Simulation summary

formula  symmetry  method  result
CsLaMnS3  Cmcm  r²SCAN+rVV10  energy above hull (E_hull) 33 meV/atom; cohesive energy 4.78 eV per atom; mass per unit volume 3.93 g cm⁻³
Zn2SnS4  I-42m  r²SCAN  energy above hull (E_hull) 42 meV/atom; cohesive energy 3.30 eV per atom; mass per unit volume 3.97 g cm⁻³; formation energy per atom including spin-orbit coupling -0.728 eV per atom
monoclinic Ba6Pd2O  C2/c, monoclinic  r²SCAN  energy above hull (E_hull) 49 meV/atom; cohesive energy 3.46 eV per atom; mass per unit volume 4.32 g cm⁻³
cubic Cs2AgCrCl6  -  r²SCAN+U+rVV10  energy above hull (E_hull) 0.0 meV/atom; mass per unit volume 4.06 g cm⁻³
cubic InUF6  Fm-3m, cubic  r²SCAN+U  energy above hull (E_hull) 182 meV/atom; mass per unit volume 3.51 g cm⁻³
orthorhombic Sr3FeN3  Cmcm, orthorhombic  r²SCAN  energy above hull (E_hull) 55 meV/atom; cohesive energy 4.24 eV per atom; mass per unit volume 4.76 g cm⁻³
trigonal Fe2Ga2S5  P-3m1, trigonal  r²SCAN+rVV10  energy above hull (E_hull) 51 meV/atom; cohesive energy 4.13 eV per atom; mass per unit volume 4.02 g cm⁻³
orthorhombic Pb5MnSb2O11  Cmcm, orthorhombic  r²SCAN+U  energy above hull (E_hull) 0.0 meV/atom; mass per unit volume 8.67 g cm⁻³; formation energy per atom including spin-orbit coupling -1.496 eV per atom
SrBe2N2  I4/mcm  r²SCAN  energy above hull (E_hull) 0.0 meV/atom; cohesive energy 5.02 eV per atom; mass per unit volume 3.75 g cm⁻³
monoclinic Ge2SiAs3  C2/m, monoclinic  r²SCAN+rVV10  energy above hull (E_hull) 7 meV/atom; cohesive energy 3.75 eV per atom; mass per unit volume 4.71 g cm⁻³
rhombohedral LaCuO3  -  r²SCAN  energy above hull (E_hull) 0.0 meV/atom; cohesive energy 5.54 eV per atom; mass per unit volume 7.24 g cm⁻³
triclinic (HCl)2(Br2)  P-1, triclinic  r²SCAN+rVV10  energy above hull (E_hull) 22 meV/atom; cohesive energy 2.11 eV per atom; mass per unit volume 2.82 g cm⁻³